{"formula": "IrTcI4Cl2", "sg": "C2/m", "xc": "r2SCAN+rVV10", "magnetic moment [μB/formula unit]": 0.00}
{"formula": "Ti2SnO6", "sg": "Pbcn", "xc": "HSE06 hybrid DFT", "magnetic moment [μB/formula unit]": 0.00}